First-principles data

When Cd2Au3Si (space group R-3m) is calculated with DFT (PBEsol), the conventional cell volume (hexagonal axes) is 323.6 Å³ and the number of formula units Z is 3.

When hcp Co (space group P63/mmc) is calculated with r2SCAN meta-GGA, the volume of the conventional unit cell (2 atoms) is 21.27 Å³.

We ran r2SCAN+U on Ti₅Ge₃O₁₆ (space group P4̄m2, No. 115) and found that its unit-cell volume (Z = 1) is 266.2 Å³.

We ran OFR2 on Zr₂Ga (space group I4/mcm, No. 140) and found that its conventional cell volume (12 atoms) is 240.7 Å³.

We ran r2SCAN meta-GGA on RuCoCu2Al6 (space group P3m1) and found that its unit cell volume is 145.0 Å³, its number of formula units Z is 1 and its volume per atom is 14.50 Å³.

We ran r2SCAN+rVV10 on Ba₂S₃ (space group I4₁md, No. 109) and found that its conventional cell volume is 569.4 Å³ and its number of atoms in the cell is 20.

When Ti3NbN4 (space group Pm-3m) is calculated with r2SCAN meta-GGA, the cell volume (Z = 1) is 78.67 Å³ and the volume per atom is 9.833 Å³.

We ran r2SCAN+D3(BJ) on SrAs₂Sc₂O₇ (space group R32, No. 155) and found that its unit cell volume (hexagonal axes) is 634.9 Å³ and its number of formula units Z is 3.

We ran r2SCAN meta-GGA on TiRuBi₂O₈ (space group Amm2, No. 38) and found that its unit cell volume is 313.1 Å³ and its number of formula units Z is 2.

When PbBiVO₅ (space group P1̄, No. 2) is calculated with DFT (PBEsol), the unit cell volume is 251.7 Å³, the number of formula units Z is 2 and the volume per atom is 15.73 Å³.

We ran r2SCAN+rVV10 on Mn2CrHf2N5 (space group R3m) and found that its cell volume (hexagonal axes, Z = 3) is 325.5 Å³.

When CsGeSbBr₆ (space group P312, No. 149) is calculated with MACE-MPA-0 (machine-learned potential), the unit cell volume (Z = 1) is 393.2 Å³ and the volume per atom is 43.69 Å³.

When BaYb₄O₅ (space group I4/m, No. 87) is calculated with r2SCAN meta-GGA, the conventional cell volume is 301.8 Å³, the number of atoms in the cell is 20 and the volume per atom is 15.09 Å³.

We ran HSE06 hybrid DFT on ordered AlSb₀.₂₅P₀.₇₅ (space group P4̄3m, No. 215) and found that its cell volume V is 180.2 Å³, its number of atoms in the cell is 8 and its volume per atom is 22.52 Å³.

We ran DFT (PBEsol) on B₁₂Ge₂C (space group Cm, No. 8) and found that its conventional cell volume is 281.8 Å³ and its number of atoms in the cell is 30.

We ran r2SCAN meta-GGA on MgCdSe₂ (space group P4/mmm, No. 123) and found that its cell volume is 87.66 Å³ and its number of formula units Z is 1.

When ScCoTe (space group F-43m) is calculated with PET-OMat-S (machine-learned potential), the cell volume is 222.5 Å³, the number of formula units Z is 4 and the volume per atom is 18.54 Å³.

We ran optB88-vdW on gadolinium gallium garnet (space group Ia3̄d, No. 230) and found that its volume of the unit cell is 1939 Å³ and its number of formula units Z is 8.

We ran HSEsol on NaCuMgTe₂ (space group P3m1, No. 156) and found that its volume of the conventional unit cell is 133.4 Å³ and its number of formula units Z is 1.

We ran r2SCAN+rVV10 on Cr₂Te₂S (space group Pbcn, No. 60) and found that its volume of the unit cell is 432.0 Å³ and its number of formula units Z is 4.

We ran r2SCAN meta-GGA on BaMg₂As₂O₈ (space group R3̄, No. 148) and found that its unit cell volume (hexagonal axes) is 507.6 Å³ and its number of formula units Z is 3.

We ran rev-vdW-DF2 on cadmium germanium phosphide chalcopyrite and found that its volume of the unit cell is 371.8 Å³ and its number of atoms in the cell is 16.

When L12 NbIr₃ is calculated with r2SCAN-L, the unit-cell volume is 60.35 Å³ and the number of formula units Z is 1.

We ran PET-OMAD-S+D3(BJ) (machine-learned potential) on C₇H₁₁NO₄ (space group P2₁, No. 4) and found that its unit cell volume (46 atoms) is 358.7 Å³ and its volume per atom is 7.799 Å³.

We ran r2SCAN meta-GGA on SrZn₂N₂ (space group C2/m, No. 12) and found that its unit cell volume (Z = 6) is 405.9 Å³.

When InGa₂AlP₄ (space group C2/m, No. 12) is calculated with DFT (PBEsol), the cell volume is 279.8 Å³ and the number of atoms in the cell is 16.

When Cs₂Pb₂BrCl₅ (space group I4/mmm, No. 139) is calculated with PBE+D3(BJ), the unit cell volume is 745.3 Å³ and the number of formula units Z is 2.

We ran DFT (PBEsol) on Ge3N4 (space group I-43d) and found that its volume of the conventional unit cell (Z = 4) is 315.5 Å³ and its volume per atom is 11.27 Å³.

When Al₂GaB₂P₅ (space group Cm, No. 8) is calculated with DFT-LDA, the unit cell volume (Z = 2) is 321.7 Å³.

We ran Stillinger-Weber (force field) on Hg₄Zn₂Se₃Te₃ (space group Cm, No. 8) and found that its conventional cell volume is 690.9 Å³ and its number of formula units Z is 2.

When GaAlBiAs (space group I2₁2₁2₁, No. 24) is calculated with DFT (PBEsol), the unit cell volume (Z = 4) is 432.0 Å³.

When Y4MnS7 (space group Cm) is calculated with r2SCAN meta-GGA, the unit cell volume is 529.0 Å³ and the number of formula units Z is 2.